Computed values

Q: What does r2SCAN+rVV10 give for C11H10N2O5S [P-1, #2]?
A: The electrons per atom (filled shells, N 2p) is 3.4, the band centre from the valence band top (filled shells, N 2p) is -3.85 eV, the electrons per atom (filled shells, S 3p) is 1.2 and the band centre from the valence band top (filled shells, S 3p) is -7.47 eV.

Q: What does HSE06+SOC give for the AlAs0.875P0.125/Al0.25Ga0.75As0.9375P0.0625 heterojunction, (001) orientation, at the in-plane lattice constant of GaAs?
A: The electron barrier from the first layer into the second is 0.168 eV, the hole barrier from the first layer into the second is -0.470 eV, the calculated first layer's gap is 1.974 eV and the calculated second layer's gap is 1.672 eV.

Task: estimate the HSE06+SOC result for free carriers (electrons) in Li2C2O4 (lithium oxalate) [P2_1/c, #14].
Answer: highest power factor over relaxation time (300 K) 13 ×10¹⁰ W/(m K² s), highest power factor over relaxation time (600 K) 22 ×10¹⁰ W/(m K² s) and highest power factor over relaxation time (900 K) 29 ×10¹⁰ W/(m K² s)

Task: estimate the r²SCAN result for Rh3Zn [Cmmm].
Answer: width of hyperbolic range 0.00 eV and mean interband ε2 from 800 to 2500 nm 70

Task: estimate the r2SCAN+rVV10 result for Cs2Pt3S4 [Fmmm, #69] (300 K).
Answer: median free path (heat carriers) 17 nm, median speed (heat carriers) 1.5 km/s and median lifetime (heat carriers) 12 ps

Task: estimate the HSE06+SOC result for free carriers (electrons) in BaGeOF4 [Pbcm, #57].
Answer: Seebeck coefficient at 900 K (doping 1e+18 per cm³) -561 μV/K, Seebeck coefficient at 900 K (doping 1e+19 per cm³) -364 μV/K and Seebeck coefficient at 900 K (doping 1e+20 per cm³) -178 μV/K

Q: What does DD-RSH-CAM give for an O vacancy (V_O) in baddeleyite-type tantalum oxynitride (remark: further charges may be stable)?
A: The transition level above valence band (+2/+1) is 2.44 eV, the transition level below conduction band (+2/+1) is 0.95 eV, the transition level above valence band (+1/0) is 2.78 eV and the transition level below conduction band (+1/0) is 0.60 eV.

Q: What does r²SCAN give for MgPd2In3 [Cmcm, #63]?
A: The field gradient Vzz (Mg) is -1.65 ×10²¹ V/m², the field gradient's asymmetry (Mg) is 0.78, the quadrupole coupling size (Mg) is 7.92 MHz, the highest NQR line (Mg) is 2.17 MHz, the field gradient Vzz (Pd) is 1.43 ×10²¹ V/m² and the field gradient's asymmetry (Pd) is 0.69.

Q: What does r2SCAN+U give for monazite lanthanum chromate(V)?
A: The volume is 13.7 Å³ per atom.

Q: What does r²SCAN give for Sc2ZrN3 [P-3m1, #164]?
A: The volume is 11.6 Å³ per atom.

Task: estimate the r2SCAN+rVV10 result for Na2SrThTe4 [P2/m, #10].
Answer: quadrupole coupling size (Th) 1009 MHz and highest NQR line (Th) 291 MHz

Task: estimate the AM05 result for FeAg3F7 [Cmmm, #65] (under +3.6% shear between [100] and [001]).
Answer: magnetic moment 0.37 μB per atom

Q: What does r2SCAN shifted to the HSE06 gap give for Cs2SO3 [P-3m1, #164]?
A: The refractive index at long wavelengths is 1.64, the electronic permittivity is 2.70, the refractive index at 589 nm is 1.66, the birefringence at long wavelengths is 0.043, the birefringence at 589 nm is 0.044 and the Abbe number is 46.

Task: estimate the HSE06 result for the (01-12) surface of MgSnF6 [R-3] (ending in half a plane of F over 2 F and MgSn, from the bulk band edges).
Answer: surface ionization energy 12.58 eV

Task: estimate the r²SCAN result for Ag2PdF5 [C2/c, #15].
Answer: mean Bader basin volume (Ag) 18.8 Å³, mean Bader basin volume (Pd) 12.2 Å³ and mean Bader basin volume (F) 12.9 Å³

Q: What does r2SCAN+rVV10 give for La3ZrSb5 [P6_3/mcm, #193]?
A: The nearest neighbours (Zr–Sb) is 2.96 Å, the nearest neighbours (Sb–Sb) is 3.19 Å and the nearest neighbours (La–Sb) is 3.26 Å.